DFT results

In experiments on Mg2GeO4 (spinel, Fd-3m), the optical gap is 5.1 eV (film, spectroscopic ellipsometry). We ran DFT-PBEsol on Ga_{Ge} in spinel magnesium orthogermanate (site fraction 1/8) and found that its calculated largest energy gap near the Fermi level is 3.200 eV and its calculated energy gap between occupied and unoccupied states is 0.000 eV.
We ran r²SCAN + spin-orbit coupling on electrons in the conduction band of CdGaAsS in R3m, #160 and found that its max. power factor/τ (Seebeck magnitude ≥ 100 μV/K, T = 900 K) is 5.5 ×10¹⁰ W/(m K² s).
We ran DFT-r2SCAN on IrPd3Zn4 in P4/mmm and found that its D(EF) with spin-orbit interaction is 0.24 per eV per atom.
When NiIr3O6 (nickel iridium oxide) in P2/m, #10 is calculated with r²SCAN+U (remark: metallic, and in good metals electrons carry most of the heat), the ratio of bulk to shear moduli (K/G) is 2.68, the P-wave velocity VP is 5.64 km s⁻¹, the sound velocity vT (shear mode) is 2.81 km s⁻¹, the average sound velocity is 3.16 km s⁻¹, the θD is 423 K and the minimum lattice contribution to the thermal conductivity is 1.3 W m-1 K-1.